CuMn2Se2S2 (F-43m, No. 216) was studied in r²SCAN, where its electronic DOS at the Fermi energy equals 0.36 per eV per atom.
Sc2SnGe (P21/m, No. 11) was studied in r²SCAN, where its electronic DOS at the Fermi energy equals 0.48 per eV per atom.
CuAg2 (P4/nmm, No. 129) was studied in r²SCAN, where its electronic DOS at the Fermi energy equals 0.27 per eV per atom.
Within r²SCAN, LaAuAl2 (Cmcm) is found to have an electronic DOS at the Fermi energy of 0.22 per eV per atom.
NbVNi (Amm2, No. 38) was studied in r²SCAN, where its electronic DOS at the Fermi energy equals 0.89 per eV per atom.
Hf2RhIr (Cmcm, No. 63) was studied in r²SCAN, where its electronic DOS at the Fermi energy equals 0.32 per eV per atom.
Ca2MgAl2 (Immm) was studied in r²SCAN, where its electronic DOS at the Fermi energy equals 0.51 per eV per atom.
Within r2SCAN+rVV10, La2Co (C2/m, No. 12) is found to have an electronic DOS at the Fermi energy of 0.62 per eV per atom.
Within r²SCAN, Nd2Ni7P4 (Pmn21, No. 31) is found to have an electronic DOS at the Fermi energy of 0.58 per eV per atom.
Within r²SCAN, Pd8Sn (I4/mmm, No. 139) is found to have an electronic DOS at the Fermi energy of 0.98 per eV per atom.
Sr6CrRu2O12 (C2/m, No. 12) was studied in r2SCAN+U, where its electronic DOS at the Fermi energy equals 0.34 per eV per atom.
Sc3Ni4 (R-3, No. 148) was studied in r²SCAN, where its electronic DOS at the Fermi energy equals 0.49 per eV per atom.
Sn4Sb3 (R-3m) was studied in r2SCAN+rVV10, where its electronic DOS at the Fermi energy equals 0.31 per eV per atom.
Within r²SCAN, BiPtAlO6 (P-31c) is found to have an electronic DOS at the Fermi energy of 0.063 per eV per atom.
Ni3CuGe (Cmcm, No. 63) was studied in r²SCAN, where its electronic DOS at the Fermi energy equals 0.50 per eV per atom.
Within r2SCAN+rVV10, CuSnGeTe3 (P21/m) is found to have an electronic DOS at the Fermi energy of 0.47 per eV per atom.
Within r²SCAN, BaSr3Pd8 (R3m) is found to have an electronic DOS at the Fermi energy of 0.29 per eV per atom.
Within r²SCAN, K2CaRhO4 (P2/m, No. 10) is found to have an electronic DOS at the Fermi energy of 0.34 per eV per atom.
Within r²SCAN, La2MnRu2 (Immm, No. 71) is found to have an electronic DOS at the Fermi energy of 0.56 per eV per atom.
AgSb5 (Cmmm) was studied in r2SCAN+rVV10, where its electronic DOS at the Fermi energy equals 0.37 per eV per atom.
Within r²SCAN, YScRh2 (P4/mmm, No. 123) is found to have an electronic DOS at the Fermi energy of 0.35 per eV per atom.
Y2ZrAu6 (C2/m) was studied in r²SCAN, where its electronic DOS at the Fermi energy equals 0.38 per eV per atom.
NbPd12Cu6 (R-3, No. 148) was studied in r²SCAN, where its electronic DOS at the Fermi energy equals 0.37 per eV per atom.
LaSc2Au3 (P4/mmm, No. 123) was studied in r²SCAN, where its electronic DOS at the Fermi energy equals 0.66 per eV per atom.
Within r²SCAN, Mg4In4Ga (I4/mmm, No. 139) is found to have an electronic DOS at the Fermi energy of 0.34 per eV per atom.
Ta6Nb (R-3, No. 148) was studied in r²SCAN, where its electronic DOS at the Fermi energy equals 1.24 per eV per atom.
Within r2SCAN+rVV10, SbTeSe3 (P21/m) is found to have an electronic DOS at the Fermi energy of 0.083 per eV per atom.
Within r²SCAN, TiRhPtZn (I-4m2, No. 119) is found to have an electronic DOS at the Fermi energy of 0.32 per eV per atom.
Within r²SCAN, Nb4N5 (I4/m, No. 87) is found to have an electronic DOS at the Fermi energy of 0.20 per eV per atom.
Y2NiPd (P21/m) was studied in r²SCAN, where its electronic DOS at the Fermi energy equals 0.70 per eV per atom.
TaV2Pt (P42/mmc, No. 131) was studied in r²SCAN, where its electronic DOS at the Fermi energy equals 0.84 per eV per atom.
Within r²SCAN, RuRhAl2 (P4/mmm, No. 123) is found to have an electronic DOS at the Fermi energy of 0.36 per eV per atom.